Compound & Symmetry & System & Functional & Result \\
\hline
SnPbSSe & R3m & - & PET-OMAD-S (machine-learned potential) & volume 26.0 Å³/atom \\
Mo$_2$WS$_6$ & Cm & 2D slab, 2 layers & SevenNet-l3i5+D3(BJ) (machine-learned potential) & cleavage energy 0.57 J/m2 \\